Simulation summary

Q: What does r2SCAN+rVV10 shifted to the HSE06 gap give for Se9Ti2 (space group P-1, no. 2)?
A: The refractive index at long wavelengths is 3.05, the electronic permittivity is 9.31, the refractive index at 589 nm is 3.56, the birefringence at long wavelengths is 0.587, the birefringence at 589 nm is 1.684 and the onset of direct absorption at 1 per μm is 1.46 eV.

Q: What does r2SCAN with HSE06 band edges give for interstitial Se in Mg2OSe (space group Pmmn) (in the growth that favours it most)?
A: The formation energy with Fermi level at valence band top (charge +2) is 2.65 eV, the formation energy with Fermi level at valence band top (charge +1) is 2.93 eV, the formation energy with Fermi level at valence band top (charge 0) is 3.32 eV, the formation energy with Fermi level at valence band top (charge -1) is 6.37 eV and the formation energy with Fermi level at valence band top (charge -2) is 8.94 eV.

Q: What does r2SCAN+U give for AgCoF6In (space group P-31c, no. 163)?
A: The rms displacement along one axis at 0 K (Ag) is 0.047 Å, the rms displacement along one axis at 0 K (Co) is 0.047 Å, the rms displacement along one axis at 0 K (In) is 0.041 Å and the rms displacement along one axis at 0 K (F) is 0.069 Å.

Task: estimate the r2SCAN+rVV10 result for Ra2S4V (space group P21/m, no. 11).
Answer: electron mass (along b) 2.8 m_e, electron mass (at 5° from the normal to the ab plane) 5.8 m_e and electron mass (at 5° from a) 17 m_e

Q: What does r2SCAN+rVV10 give for Ag2BaSeSnTe3 (space group P1, no. 1)?
A: The shear modulus is 12.3 GPa, the Young's modulus is 32.3 GPa, the Poisson ratio is 0.32, the density is 6.04 g/cm³, the hydrostatic bulk modulus is 28.9 GPa and the universal anisotropy index is 1.1.

Q: What does r2SCAN+rVV10 shifted to the HSE06 gap give for Bi8K2Se13 (space group C2/m, no. 12)?
A: The refractive index at 589 nm (at 11° from c) is 4.38, the refractive index at 589 nm (at 12° from a) is 4.69 and the refractive index at 589 nm (along b) is 5.37.

Task: estimate the r2SCAN+rVV10 result for AlGaAs2(100) [zincblende (110)] covered by MgSe(100).
Answer: work of separation 0.728 J/m², shortest distance across 2.60 Å and interface dipole -1.51 eV

Q: What does HSE06+D3 give for BrGaI2 (space group P-1, no. 2) (at 2 GPa)?
A: The calculated smallest direct gap is 2.943 eV.